Calculated properties

Formula; Symmetry; Theory; Mean free-carrier plasma frequency ω_pl [eV]
Cd3Mg6Tl; P2_1/m; r²SCAN, from the Fermi surface; 5.11
CuNdSb2; P4/nmm; r²SCAN, from the Fermi surface; 4.87
Tl2SnSb3O12; P312; r²SCAN+rVV10, from the Fermi surface; 2.54
Ca4In2N; I4_1/amd; r²SCAN, from the Fermi surface; 2.55
Co3Ga2Mn3; Pmmm; r²SCAN, from the Fermi surface; 3.95